| crystal | symmetry | case | method | remark | result |
|---|---|---|---|---|---|
| ThHfCo2H6 | R-3m | - | r2SCAN | - | volume magnetization μ_0M 0.25 T; degree of spin polarisation at the Fermi energy 100 % |
| Ag₄Al₅Ni | P3m1 | - | PET-OMat-S (machine-learned potential) | - | bulk modulus K 93 GPa |
| Ba2Sr6Mg | P-6m2 | - | r2SCAN | - | volume 55.5 Å³ per atom |
| As₂₅Ga₂₇N₂ | P1 | - | r2SCAN | - | volume 21.7 Å³ per atom |
| KPrTe4 | P4/nbm | - | r2SCAN+rVV10 and r2SCAN | - | Fröhlich coupling constant α for electrons 0.782; e⁻ polaron binding energy 14 meV; polaron mass for electrons 0.66 m0; Fröhlich α (holes) 0.658; binding energy of the hole polaron 12 meV; hole polaron effective mass 0.43 m0 |
| CsKLi₂Te₄Zr | P2 | - | HSE06 | without LO-TO splitting | ω_max(Γ) 349 cm^-1 |
| Mg2CdZn2S5 | I-4m2 | - | perturbation theory (r2SCAN) | - | ε_∞ (AMSET input) 4.7 |
| B₂Co₂La | I4/mmm | +3% [001] uniaxial strain, lateral dimensions fixed | LAK | - | electronic density of states near the Fermi level (within about 0.2 eV) 0.431 states/eV per atom |